Compound, Space group, Theory, Result
monoclinic Tm2Cd4Zn3, C2/m, "a learned potential, quasi-harmonic to first order, at constant pressure, on a structure that the potential relaxed and DFT didn't", MLIP-predicted specific heat at constant pressure at 300 K 226.8 J/(mol K)
rhombohedral Sr2NCl, R-3m, DFT (LDA), softest optical mode frequency at q = 0 (negative if unstable) 113.7 1/cm; isotropically averaged linear thermal expansion coefficient (TEC) at 300 K 14.31 ppm/K; in-plane (⊥ c) coefficient of linear thermal expansion at 300 K 12.73 ppm/K; αc at 300 K 17.46 ppm/K; thermodynamic Grüneisen parameter γth at 300 K 1.468; heat capacity Cp at 300 K 93.76 J/(mol K)
rhombohedral RuRh3As12, R-3, "PBEsol, quasi-harmonic to first order, at constant pressure, with the electrons' part, if any", heat capacity at constant pressure at 300 K by PBEsol 374 J/(mol K)
SrMg2As2, P-3m1, PET-OMAD-S (machine-learned potential), entropy at 298.15 K 165.25 J/(mol K)